Computed values

NaHf3SnB5 [P-3m1] by DFT (r2SCAN) -> conventional cell volume 267.6 Å³, number of formula units Z 2, volume per atom 13.38 Å³
Co11Mn4Ge5 [R-3m] by DFT (r2SCAN) -> conventional cell volume (hexagonal axes, 60 atoms) 691.2 Å³
B2 TiCo [Pm-3m] by CHGNet 0.3.0 (machine-learned potential) -> conventional cell volume 26.51 Å³, number of formula units Z 1
BeAg2I4 [I-42m] by vdW-DF3-opt2 -> conventional cell volume 469.3 Å³, number of atoms in the cell 14
Ni3CoFe8 [C2/m] by MEAM (force field) -> conventional cell volume 279.6 Å³, number of atoms in the cell 24, volume per atom 11.65 Å³
Lu2NaHF6 [C2/m] by hybrid DFT (HSE06) -> conventional cell volume 1024 Å³, number of atoms in the cell 80
titanium [Im-3m] by DFT-LDA -> conventional cell volume 31.64 Å³, number of atoms in the cell 2
In5Mg7 [P4/mmm] by DFT (r2SCAN) -> conventional cell volume (Z = 1) 271.0 Å³, volume per atom 22.58 Å³
CdSnF4 [R-3m] by DFT (PBEsol) -> conventional cell volume (hexagonal axes, 18 atoms) 263.0 Å³
Al3Ga2Hf [P-4m2] by DFT (r2SCAN) -> conventional cell volume (6 atoms) 106.9 Å³
wurtzite zinc telluride [P6_3mc] by DFT-LDA -> conventional cell volume 111.4 Å³, number of atoms in the cell 4, volume per atom 27.86 Å³
SnZnNiSr6 [Immm] by DFT (r2SCAN) -> conventional cell volume 1296 Å³, number of atoms in the cell 36